Simulation summary

formula & symmetry & method & remark & result \\
\hline
RhNb$_{3}$H & P4$_{2}$/mmc & r²SCAN+rVV10 & - & maximum zone-center phonon frequency without the nonanalytic correction 1741 cm⁻¹; wavenumber of the softest optical phonon 85 cm⁻¹; in-phase vibration frequency of H and its periodic replicas 1411 cm⁻¹ \\
EuNbO4 & P2/c & r2SCAN & the magnetic order is undecided & largest atomic magnetic moment 5.98 μ_B; J$_{s}$ 0.00 T; E(lowest non-FM order) − E(FM) 0.0 meV per magnetic atom \\
CaPb2Br6 & Immm & r2SCAN & - & optical permittivity ε$_{opt}$ 4.52; wavenumber of the softest optical phonon 23 cm⁻¹; frequency of the highest phonon mode 175 cm⁻¹ \\
Sm$_{2}$Mg$_{3}$Cd & R$\bar{3}$m, #166 & r2SCAN & - & crystallographic density D$_{x}$ 5.25 g/cm^3; energy above the lowest-energy combination of other phases 5 meV per atom; density of states at the Fermi energy 0.87 per eV per atom \\
Y$_{2}$PI$_{2}$ & P$\bar{3}$m1 & vdW-DF3-opt2 & - & net spin moment 0.00 μB per atom \\
SnCo$_{2}$S$_{4}$ & I$\bar{4}$2m & r2SCAN & - & largest atomic magnetic moment 2.21 μ_B; J$_{s}$ 0.00 T; E(lowest non-FM order) − E(FM) -145 meV per magnetic atom \\
CrTh2N3 & Immm & r2SCAN & - & largest atomic magnetic moment 2.22 μ_B; J$_{s}$ 0.00 T; Fermi-level spin polarization magnitude 0.0 %; E(lowest non-FM order) − E(FM) -269 meV per magnetic atom \\
Na2UP2 & P-3m1 & r2SCAN & - & volume 23.4 A^3/atom \\
ZnMnCa$_{2}$Sb$_{2}$F$_{2}$ & P$\bar{4}$m2 & r2SCAN & - & largest atomic magnetic moment 4.00 μ_B; J$_{s}$ 0.00 T; E(lowest non-FM order) − E(FM) -221 meV per magnetic atom \\
CdLiCsS$_{2}$ & I$\bar{4}$m2 & HSE06 & - & calculated E$_{g}$^dir 3.19 eV \\
MnNiLi$_{3}$O$_{5}$ & C2/m & derived from harmonic phonons (r²SCAN+U, with PBEsol+U's Born charges) & - & harmonic C$_{V}$ per unit volume at 298 K from r2SCAN with a Hubbard U correction 3.65 MJ/(m³·K) \\
ZrSiB & Cmcm & r2SCAN & - & volume 14.2 A^3/atom \\